According to r²SCAN, Ir₂FeGa (space group P4/mmm) has an E above hull of 22 meV/atom, a crystal binding energy relative to isolated atoms of 5.77 eV per atom, a N(E_F) of 0.27 per eV per atom, an unrenormalized Sommerfeld coefficient γ_0 of 2.56 mJ/(mol K²), a ρ of 15.48 g/cm^3 and a formation enthalpy with spin-orbit coupling of -0.306 eV per atom.
According to r²SCAN, Sr3Mg2In9 (space group Immm) has an E above hull of 13 meV/atom, a crystal binding energy relative to isolated atoms of 2.61 eV per atom, a N(E_F) of 0.40 per eV per atom, an unrenormalized Sommerfeld coefficient γ_0 of 13.2 mJ/(mol K²) and a ρ of 5.79 g/cm^3.
According to PBEsol+DMFT, Mg₄Co (space group Ibam) has a Sommerfeld coefficient γ of 28.335 mJ/(mol K²).
At the r2SCAN+rVV10 level, Y3HfSb4 (space group P2/c) shows an E above hull of 46 meV/atom, a crystal binding energy relative to isolated atoms of 5.03 eV per atom, a N(E_F) of 0.27 per eV per atom, an unrenormalized Sommerfeld coefficient γ_0 of 5.12 mJ/(mol K²), a ρ of 6.94 g/cm^3 and a formation enthalpy with spin-orbit coupling of -1.172 eV per atom.
At the r2SCAN+rVV10 level, CmHBr₂ (space group P6₃/mmc) shows a S_vib(50 K) of 0.59 k_B per atom, a S_vib(100 K) of 1.61 k_B per atom, a S_vib(200 K) of 2.99 k_B per atom, a S_vib(298 K) of 3.90 k_B per atom, a S_vib(600 K) of 5.65 k_B per atom and a S_vib(1000 K) of 7.08 k_B per atom.
At the r²SCAN level, Ba₆Pt₂S (space group R-3) shows an E above hull of 94 meV/atom, a crystal binding energy relative to isolated atoms of 3.89 eV per atom, a N(E_F) of 0.78 per eV per atom, an unrenormalized Sommerfeld coefficient γ_0 of 16.56 mJ/(mol K²), a ρ of 4.93 g/cm^3 and a formation enthalpy with spin-orbit coupling of -0.913 eV per atom.
At the r2SCAN+rVV10 level, K₃AuSe₂ (space group R-3c) shows a constant-volume heat capacity at 50 K of 76.8 J/(mol K), a constant-volume heat capacity at 100 K of 120.0 J/(mol K), a constant-volume heat capacity at 200 K of 141.0 J/(mol K), a constant-volume heat capacity at 298 K of 145.8 J/(mol K), a constant-volume heat capacity at 600 K of 148.8 J/(mol K) and a constant-volume heat capacity at 1000 K of 149.4 J/(mol K).
At the r²SCAN level, Y₃Zn₂Al (space group P-3m1) shows an E above hull of 5 meV/atom, a crystal binding energy relative to isolated atoms of 3.56 eV per atom, a N(E_F) of 0.70 per eV per atom, an unrenormalized Sommerfeld coefficient γ_0 of 9.96 mJ/(mol K²) and a ρ of 5.11 g/cm^3.
According to PBEsol+DMFT, ZrMo4VN6 (space group R3) has a Sommerfeld coefficient γ of 20.78 mJ/(mol K²).
At the r²SCAN level, DyRh₃B₂ (space group P6/mmm) shows an E above hull of 0.0 meV/atom, a N(E_F) of 0.35 per eV per atom, an unrenormalized Sommerfeld coefficient γ_0 of 5.04 mJ/(mol K²) and a ρ of 10.47 g/cm^3.
According to r2SCAN+rVV10, Ba2TeF2 (space group I4/mmm) has a S_vib(50 K) of 28.5 J/(mol K), a S_vib(100 K) of 75.5 J/(mol K), a S_vib(200 K) of 145.0 J/(mol K), a S_vib(298 K) of 191.5 J/(mol K), a S_vib(600 K) of 276.0 J/(mol K) and a S_vib(1000 K) of 339.5 J/(mol K).
According to r2SCAN+rVV10, Ca₂MgSn₃Te₆ (space group C2/m) has a S_vib(50 K) of 106 J/(mol K), a S_vib(100 K) of 252 J/(mol K), a S_vib(200 K) of 439 J/(mol K), a S_vib(298 K) of 554 J/(mol K), a S_vib(600 K) of 761 J/(mol K) and a S_vib(1000 K) of 913 J/(mol K).